Q: What does r²SCAN+D3 give for NaCl-type sodium iodide?
A: The conventional cell volume (8 atoms) is 261.0 Å³.

Q: What does revTPSS give for orthorhombic TaW₄Mo₃ in Cmmm, #65?
A: The cell volume V is 252.2 Å³ and the number of formula units Z is 2.

Task: estimate the r²SCAN+rVV10 result for triclinic Ag₅SbPON in P1, #1.
Answer: volume of the unit cell (72 atoms) 1217 Å³

Q: What does LAK give for hercynite (iron aluminate)?
A: The unit cell volume (56 atoms) is 547.1 Å³.

Q: What does HSE06+D3 give for type-I clathrate Ba₄Au₃Ge₂₀?
A: The volume of the conventional unit cell is 1218 Å³, the number of formula units Z is 2 and the volume per atom is 22.56 Å³.

Task: estimate the PBE result for CGeSi6 in P3m1.
Answer: volume of the unit cell 146.2 Å³ and number of formula units Z 1

Task: estimate the r²SCAN+rVV10 result for hexagonal Ge₃Pb₂C₃ in P-6m2, #187.
Answer: conventional cell volume 180.8 Å³, number of formula units Z 1 and volume per atom 22.60 Å³

Q: What does r²SCAN give for orthorhombic Mn₁₃Fe₃ in Amm2, #38 (remark: doubtful)?
A: The volume of the unit cell is 469.0 Å³ and the number of formula units Z is 2.

Q: What does LAK give for hexagonal NdIrAuSi₃ in P-6m2, #187?
A: The cell volume (6 atoms) is 106.4 Å³.

Q: What does SevenNet-l3i5 (machine-learned potential) give for Hf2TeSO10 in Pmc21?
A: The volume of the unit cell (28 atoms) is 496.2 Å³.

Task: estimate the OFR2 result for orthorhombic vanadium digermanide in Fddd, #70.
Answer: unit cell volume (Z = 8) 344.8 Å³

Task: estimate the r²SCAN result for OsIn3 in P42/mnm.
Answer: unit cell volume 364.8 Å³ and number of formula units Z 4

Task: estimate the PBEsol result for monoclinic OsSbS in P2₁/c, #14.
Answer: unit cell volume 219.9 Å³ and number of atoms in the cell 12

Task: estimate the r²SCAN+rVV10 result for rhombohedral copper peroxide in R-3m, #166.
Answer: cell volume V (hexagonal axes) 86.76 Å³ and number of atoms in the cell 9

Q: What does optB86b-vdW give for triclinic SnC₂NH₈I₂Br in P1, #1?
A: The unit cell volume is 245.6 Å³, the number of formula units Z is 1 and the volume per atom is 16.37 Å³.

Task: estimate the MACE-MPA-0 (machine-learned potential) result for monoclinic Sr₂CN₂ClBr in Cm, #8.
Answer: unit-cell volume 316.2 Å³ and number of formula units Z 2